Formula	Symmetry	Functional	Remark	Result
Ga₃Ge	P4/mmm, #123	r2SCAN	elastically unstable	C11 84.2 GPa; C12 29.7 GPa; C13 55.5 GPa; C33 94.2 GPa; C44 -12.6 GPa; C66 1.5 GPa
MnNa₂P₅O₁₅	P2₁/m, #11	r2SCAN+U	-	C11 69.0 GPa; C12 23.0 GPa; C13 16.8 GPa; C22 92.2 GPa; C23 20.0 GPa; C33 71.0 GPa
Sr6AsP3	P21/c	r2SCAN+rVV10	-	C11 55.3 GPa; C12 24.8 GPa; C13 16.5 GPa; C22 81.1 GPa; C23 21.0 GPa; C33 45.2 GPa
W₄Zn₃CuO₁₆	P2, #3	r2SCAN	elastically unstable	C44 0.0 GPa; C55 74.5 GPa; C66 38.8 GPa; C15 -18.8 GPa; C25 -6.0 GPa; C35 -19.5 GPa
PdSr₃Ba₂	Immm, #71	r2SCAN	-	C11 25.0 GPa; C12 10.0 GPa; C13 4.8 GPa; C22 27.4 GPa; C23 8.8 GPa; C33 20.6 GPa
Ga₅Ni	I4/mcm, #140	r2SCAN	-	C11 160 GPa; C12 31.9 GPa; C13 60.9 GPa; C33 209 GPa; C44 47.1 GPa; C66 46.7 GPa
Pt₉Rh₂Co	P4/mmm, #123	r2SCAN	-	C11 349 GPa; C12 215 GPa; C13 210 GPa; C33 341 GPa; C44 103 GPa; C66 106 GPa
MgNiGe	Pnma	r2SCAN	-	C44 34.1 GPa; C55 49.7 GPa; C66 32.8 GPa